DFT results

Crystal	Space group	Method	Result
SbSe2	C2/m	r²SCAN+rVV10	shear modulus μ 14 GPa; Young's modulus 35 GPa
rhombohedral MgLa₃Ba₃Te₈	R-3m, no. 166	r²SCAN+rVV10	shear modulus μ 19.4 GPa; Young's modulus 49.8 GPa; lateral contraction ratio ν 0.29; density ρ 5.26 g/cm³; bulk modulus B 39.0 GPa; Ranganathan–Ostoja-Starzewski anisotropy index 2.2
CaInF5	C2/c	r²SCAN	shear modulus μ 27.3 GPa; Young's modulus 72.8 GPa; lateral contraction ratio ν 0.33; density ρ 3.68 g/cm³; bulk modulus B 72.1 GPa; Ranganathan–Ostoja-Starzewski anisotropy index 5.9
triclinic Li₂Cs₂SiO₄	P-1, no. 2	r²SCAN	shear modulus μ 22.3 GPa; Young's modulus 57.1 GPa; lateral contraction ratio ν 0.28; density ρ 4.30 g/cm³; bulk modulus B 40.0 GPa; Ranganathan–Ostoja-Starzewski anisotropy index 1.2
monoclinic ZnCa₂P₂	P2₁/c, no. 14	r²SCAN	shear modulus μ 32.2 GPa; Young's modulus 81.8 GPa; lateral contraction ratio ν 0.27; density ρ 3.14 g/cm³; bulk modulus B 59.3 GPa; Ranganathan–Ostoja-Starzewski anisotropy index 0.45
SrSn3Se4	Pm	r²SCAN+rVV10	shear modulus μ 19.6 GPa; Young's modulus 49.1 GPa; lateral contraction ratio ν 0.25; density ρ 5.69 g/cm³; bulk modulus B 31.4 GPa; Ranganathan–Ostoja-Starzewski anisotropy index 2.0
monoclinic GdTlK₂I₆	C2, no. 5	r²SCAN+rVV10	shear modulus μ 3.6 GPa; Young's modulus 9.6 GPa; lateral contraction ratio ν 0.33; density ρ 4.35 g/cm³; bulk modulus B 8.7 GPa; Ranganathan–Ostoja-Starzewski anisotropy index 1.9
V2MoPd	P4/nmm	r²SCAN	shear modulus μ 50.8 GPa; Young's modulus 141 GPa; lateral contraction ratio ν 0.39; density ρ 8.86 g/cm³; bulk modulus B 210 GPa; Ranganathan–Ostoja-Starzewski anisotropy index 1.1
CaPd4Al8	I4/mmm	r²SCAN+rVV10	shear modulus μ 76 GPa; Young's modulus 190 GPa
monoclinic SrSF	C2/m, no. 12	r²SCAN	shear modulus μ 28.7 GPa; Young's modulus 72.5 GPa; lateral contraction ratio ν 0.27; density ρ 3.92 g/cm³; bulk modulus B 49.2 GPa; Ranganathan–Ostoja-Starzewski anisotropy index 0.83
cubic InAg₆Ca₁₂	Im-3, no. 204	r²SCAN	shear modulus μ 10.5 GPa; Young's modulus 28.1 GPa; lateral contraction ratio ν 0.34; density ρ 3.54 g/cm³; bulk modulus B 28.6 GPa; Ranganathan–Ostoja-Starzewski anisotropy index 0.00
monoclinic UCsO₃Br	P2₁/m, no. 11	r²SCAN+rVV10	shear modulus μ 16.0 GPa; Young's modulus 40.4 GPa; lateral contraction ratio ν 0.26; density ρ 5.89 g/cm³; bulk modulus B 25.8 GPa; Ranganathan–Ostoja-Starzewski anisotropy index 2.0
orthorhombic AlGa₃Zr₄	Pmm2, no. 25	r²SCAN	shear modulus μ 73.0 GPa; Young's modulus 182 GPa; lateral contraction ratio ν 0.25; density ρ 6.42 g/cm³; bulk modulus B 119 GPa; Ranganathan–Ostoja-Starzewski anisotropy index 1.1
monoclinic ZnCs₂O₂	P2₁/c, no. 14	r²SCAN	shear modulus μ 9.5 GPa; Young's modulus 25.8 GPa; lateral contraction ratio ν 0.36; density ρ 5.07 g/cm³; bulk modulus B 30.5 GPa; Ranganathan–Ostoja-Starzewski anisotropy index 0.13
orthorhombic Co₃NbTi₂	Imma, no. 74	r²SCAN	shear modulus μ 81 GPa; Young's modulus 209 GPa
ScRh2Sb	I4/mmm	r²SCAN	shear modulus μ 64.6 GPa; Young's modulus 172 GPa; lateral contraction ratio ν 0.33; density ρ 9.41 g/cm³; bulk modulus B 171 GPa; Ranganathan–Ostoja-Starzewski anisotropy index 0.78
orthorhombic Y₄GeTe₃	Cmmm, no. 65	r²SCAN+rVV10	shear modulus μ 40 GPa; Young's modulus 100 GPa
tetragonal Ga₃PtSr	I4mm, no. 107	r²SCAN	shear modulus μ 33.2 GPa; Young's modulus 87.2 GPa; lateral contraction ratio ν 0.31; density ρ 7.99 g/cm³; bulk modulus B 76.3 GPa; Ranganathan–Ostoja-Starzewski anisotropy index 0.27
tetragonal MnMoV₆	P4/mmm, no. 123	r²SCAN	shear modulus μ 35.5 GPa; Young's modulus 98.6 GPa; lateral contraction ratio ν 0.39; density ρ 7.12 g/cm³; bulk modulus B 147 GPa; Ranganathan–Ostoja-Starzewski anisotropy index 5.1
cubic InPdSb	F-43m, no. 216	r²SCAN	shear modulus μ 24 GPa; Young's modulus 65 GPa
orthorhombic Ir₆MgSc₅	Immm, no. 71	r²SCAN	shear modulus μ 86.3 GPa; Young's modulus 222 GPa; lateral contraction ratio ν 0.29; density ρ 12 g/cm³; bulk modulus B 176 GPa; Ranganathan–Ostoja-Starzewski anisotropy index 0.04
tetragonal GaInZnTe₄	I-4, no. 82	r²SCAN+rVV10	shear modulus μ 19.9 GPa; Young's modulus 50.1 GPa; lateral contraction ratio ν 0.26; density ρ 5.70 g/cm³; bulk modulus B 34.9 GPa; Ranganathan–Ostoja-Starzewski anisotropy index 0.86
tetragonal Bi₂Pt₇PdAs₂	I4/mmm, no. 139	r²SCAN	shear modulus μ 43.4 GPa; Young's modulus 118 GPa; lateral contraction ratio ν 0.36; density ρ 14.4 g/cm³; bulk modulus B 142 GPa; Ranganathan–Ostoja-Starzewski anisotropy index 0.84
cubic PdMoZrHf	F-43m, no. 216	r²SCAN	shear modulus μ 70.3 GPa; Young's modulus 185 GPa; lateral contraction ratio ν 0.31; density ρ 10.8 g/cm³; bulk modulus B 164 GPa; Ranganathan–Ostoja-Starzewski anisotropy index 0.07
orthorhombic Sn₂Se₃S	Pmn2₁, no. 31	r²SCAN+rVV10	shear modulus μ 20.9 GPa; Young's modulus 51.7 GPa; lateral contraction ratio ν 0.24; density ρ 5.49 g/cm³; bulk modulus B 24.4 GPa; Ranganathan–Ostoja-Starzewski anisotropy index 3.9
orthorhombic In₄TiMg₂	Cmmm, no. 65	r²SCAN	shear modulus μ 26 GPa; Young's modulus 68 GPa
La4PtTe2Se	P2/m	r²SCAN+rVV10	shear modulus μ 27.9 GPa; Young's modulus 72.7 GPa; lateral contraction ratio ν 0.31; density ρ 7.25 g/cm³; bulk modulus B 62.2 GPa; Ranganathan–Ostoja-Starzewski anisotropy index 0.90
Sr2NiBiN	P4/mmm	r²SCAN	shear modulus μ 38.0 GPa; Young's modulus 95.0 GPa; lateral contraction ratio ν 0.25; density ρ 6.46 g/cm³; bulk modulus B 59.1 GPa; Ranganathan–Ostoja-Starzewski anisotropy index 0.96
cubic Zn₂Ti₃O	P4₁32, no. 213	r²SCAN+rVV10	shear modulus μ 104 GPa; Young's modulus 255 GPa
tetragonal Be₂LiNaAs₂	P4/nmm, no. 129	r²SCAN	shear modulus μ 36 GPa; Young's modulus 88 GPa
LaMnFeO5	Pbam	r²SCAN+U	shear modulus μ 75.2 GPa; Young's modulus 197 GPa; lateral contraction ratio ν 0.31; density ρ 5.68 g/cm³; bulk modulus B 173 GPa; Ranganathan–Ostoja-Starzewski anisotropy index 0.26
tetragonal Mg₃ScY₂	P4/mmm, no. 123	r²SCAN	shear modulus μ 27.5 GPa; Young's modulus 68.9 GPa; lateral contraction ratio ν 0.25; density ρ 3.12 g/cm³; bulk modulus B 46.6 GPa; Ranganathan–Ostoja-Starzewski anisotropy index 2.9